Calculated properties

At the DFT (r2SCAN) level, ordered YMg0.5Cd0.5 (space group Fm-3m) shows a cell volume (16 atoms) of 428.2 Å³ and a volume per atom of 26.76 Å³. At the r²SCAN+rVV10 level, Ni2GaAlS5 (space group Pmc21) shows a cell volume (Z = 4) of 645.5 Å³ and a volume per atom of 17.93 Å³. At the PET-OMat-S (machine-learned potential) level, RuSb (space group Pnma) shows a cell volume (Z = 4) of 149.8 Å³. According to DFT (r2SCAN), BaGe2 (space group P-3m1) has a cell volume of 83.71 Å³, a number of atoms in the cell of 3 and a volume per atom of 27.90 Å³. At the mBEEF level, Sc2SbTe (space group R3m) shows a cell volume (hexagonal axes, Z = 3) of 307.8 Å³. At the DFT (r2SCAN) level, Fe24AsS23 (space group P4mm) shows a cell volume (48 atoms) of 939.8 Å³. According to DFT (PBE), SnSrTi2O6 (space group Amm2) has a cell volume (Z = 2) of 277.1 Å³. According to BLYP, CsRb2KS2 (space group P-4m2) has a cell volume of 256.5 Å³, a number of atoms in the cell of 6 and a volume per atom of 42.75 Å³. According to DFT (r2SCAN), LaZn2GaGe (space group Imm2) has a cell volume (Z = 2) of 195.9 Å³ and a volume per atom of 19.59 Å³. According to hybrid DFT (HSE06), BaAg2SnS2Te2 (space group C2) has a cell volume (16 atoms) of 488.5 Å³. At the MACE-MPA-0+D3(BJ) (machine-learned potential) level, delafossite CuInO2 (space group R-3m) shows a cell volume (hexagonal axes) of 168.5 Å³, a number of atoms in the cell of 12 and a volume per atom of 14.04 Å³. According to SevenNet-0 (machine-learned potential), SrAc2S2H4 (space group I4/mmm) has a cell volume (Z = 2) of 345.3 Å³. At the DFT (r2SCAN) level, Cs2GaAlSe4 (space group C2) shows a cell volume (16 atoms) of 558.6 Å³. According to HSEsol, GdCd5AlSn5Sb3As9 (space group P1) has a cell volume of 680.4 Å³ and a number of atoms in the cell of 24. At the DFT (r2SCAN) level, ZrMnAl (space group Amm2) shows a cell volume (Z = 8) of 414.2 Å³ and a volume per atom of 17.26 Å³. At the DFT (PBEsol) level, Ni4N (tetranickel nitride) (space group Pm-3m) shows a cell volume (Z = 1) of 49.50 Å³. According to r²SCAN+rVV10, TiPtS3Te (space group P3m1) has a cell volume (Z = 1) of 128.8 Å³ and a volume per atom of 21.46 Å³. At the DFT (r2SCAN) level, V2NSb (space group P6_3/mmc) shows a cell volume of 107.8 Å³ and a number of formula units Z of 2. According to DFT (PBEsol), CuIn3 (space group P6_3/mmc) has a cell volume of 173.3 Å³, a number of formula units Z of 2 and a volume per atom of 21.66 Å³. At the WC level, AgLi2PSe4 (space group I-42m) shows a cell volume of 365.2 Å³ and a number of formula units Z of 2. At the r²SCAN+rVV10 level, Tl2CdSnTe4 (space group I-42m) shows a cell volume (Z = 2) of 525.4 Å³ and a volume per atom of 32.84 Å³. According to HSEsol, AlB2-type tantalum diboride has a cell volume (3 atoms) of 26.83 Å³. At the DFT (r2SCAN) level, MgIrGa (space group P-6m2) shows a cell volume (Z = 1) of 47.55 Å³. At the MACE-MPA-0 (machine-learned potential) level, IrHf2NbO8 (space group Cmm2) shows a cell volume (24 atoms) of 295.4 Å³. At the DFT (PBE) level, Ag (silver) shows a cell volume of 71.40 Å³ and a number of atoms in the cell of 4. At the rVV10 level, C15 LaRh2 (space group Fd-3m) shows a cell volume of 470.9 Å³ and a number of atoms in the cell of 24. According to r²SCAN+U, V5W3O20 (space group P1) has a cell volume (Z = 1) of 355.0 Å³. According to hybrid DFT (HSE06), In4SeS (space group R-3m) has a cell volume (hexagonal axes) of 968.0 Å³ and a number of formula units Z of 6. At the DFT (r2SCAN) level, NbGe6 (space group I4/mmm) shows a cell volume of 267.3 Å³, a number of formula units Z of 2 and a volume per atom of 19.09 Å³. At the DFT (PBEsol) level, SeO3 (selenium trioxide) (space group P6_322) shows a cell volume of 74.74 Å³ and a number of atoms in the cell of 8. According to DFT (r2SCAN), Th4Sb3N4 (space group Amm2) has a cell volume (Z = 2) of 509.7 Å³. At the r²SCAN+U level, LaFeF6 (space group P3) shows a cell volume (8 atoms) of 111.0 Å³ and a volume per atom of 13.87 Å³.